Computed values

Calculations on La2O5Si (#14) (at a temperature of 600 K) with r²SCAN yield a cubic-to-harmonic force ratio in percent at classical thermal displacements of 20, a percentage contribution of four-phonon processes to the scattering of heat-carrying phonons of 10 and a Wigner coherence term as a percentage of total κ_L of 34.